First-principles data

Q: What does DFT (PBE) give for B2 ScPt (Pm-3m)?
A: The total spin moment is 0.00 μB per formula unit.

Q: What does TM give for ScNbMnFe (P4/nmm)?
A: The total spin moment is 0.02 μB per formula unit.

Q: What does DFT (PBEsol) give for PrCoC2 (Cc) (remark: other calculations of this phase find no net moment)?
A: The magnetic moment is 1.89 μB/formula unit.

Task: estimate the DFT (r2SCAN) result for Hf2CO2 (P-3m1).
Answer: net magnetic moment 0.00 μB per formula unit

Task: estimate the r2SCAN+U result for Ra3MnNb2O9 (P-3m1).
Answer: magnetic moment 0.00 μB/formula unit

Q: What does r2SCAN+U+rVV10 give for MoOBr3 (P21/c)?
A: The magnetic moment is 0.00 μB per formula unit.

Task: estimate the DFT (PBEsol) result for W2FeB2 (P4/mbm) (remark: the magnetic order is undecided).
Answer: total magnetic moment 1.65 μB per formula unit

Q: What does TPSS give for MnZn6Ga6 (C2/m) (remark: another spin order may be lower)?
A: The total spin moment per formula unit is 2.63 μB.

Task: estimate the r2SCAN+rVV10 result for Ba3In2N2 (Cmcm).
Answer: total spin moment 0.00 μB per formula unit

Q: What does DFT (r2SCAN) give for Sc(TeO3)F (Pnna)?
A: The net magnetic moment is 0.00 μB per formula unit.

Q: What does DFT (PBE) give for BaRhSi (P4/nmm)?
A: The magnetic moment is 0.00 μB per formula unit.

Task: estimate the DFT (r2SCAN) result for Tl2Zr4N3 (P-3m1).
Answer: net magnetic moment 0.00 μB/formula unit